Q: What does GGA-PBEsol give for PtMnTiHf (space group P4mm)?
A: The unit cell volume is 60.93 Å³, the number of atoms in the cell is 4 and the volume per atom is 15.23 Å³.

Q: What does BEEF-vdW give for SnPb3Se4 (space group R-3m)?
A: The unit cell volume (hexagonal axes, 24 atoms) is 729.6 Å³.

Task: estimate the r²SCAN result for Ti2In3N5 (space group P3).
Answer: unit cell volume (80 atoms) 1094 Å³

Q: What does GGA-PBE give for GaIn2AlO6 (space group R3)?
A: The unit cell volume (hexagonal axes, 30 atoms) is 331.2 Å³ and the volume per atom is 11.04 Å³.

Task: estimate the r2SCAN+D4 result for alpha-AlNaO2 (space group R-3m).
Answer: unit cell volume (hexagonal axes, 12 atoms) 111.7 Å³

Q: What does GGA-PBEsol give for Al3IrCu2 (space group P4/mmm)?
A: The unit cell volume (Z = 1) is 78.76 Å³.

Q: What does Stillinger-Weber (force field) give for ZnHg3Se2Te2 (space group R3m)?
A: The unit cell volume (hexagonal axes) is 708.4 Å³ and the number of atoms in the cell is 24.

Q: What does r²SCAN give for brannerite-type V2MgO6?
A: The unit cell volume (18 atoms) is 201.1 Å³.

Task: estimate the r²SCAN result for Sn5S2Se2Te (space group R3m).
Answer: unit cell volume (hexagonal axes) 830.9 Å³ and number of atoms in the cell 30

Q: What does r²SCAN give for SnCsH (space group Ama2)?
A: The unit cell volume (12 atoms) is 413.4 Å³ and the volume per atom is 34.45 Å³.

Task: estimate the TPSS result for PbC3 (space group P-4m2).
Answer: unit cell volume (4 atoms) 48.46 Å³ and volume per atom 12.11 Å³

Q: What does GGA-PBEsol give for InFe2Ti2 (space group P4/mbm)?
A: The unit cell volume (Z = 2) is 146.9 Å³.

Task: estimate the r2SCAN+D4 result for In3ZnAsTe4 (space group P1).
Answer: unit cell volume 292.1 Å³, number of atoms in the cell 9 and volume per atom 32.46 Å³

Task: estimate the GGA-PBEsol result for HfGe4O10 (space group C2/m).
Answer: unit cell volume 319.2 Å³, number of atoms in the cell 30 and volume per atom 10.64 Å³

Q: What does WC give for Fe (space group I4/mmm)?
A: The unit cell volume (2 atoms) is 20.79 Å³.

Task: estimate the GGA-PBE result for eta-Sn4Au (space group Ccce).
Answer: unit cell volume (Z = 4) 522.9 Å³ and volume per atom 26.15 Å³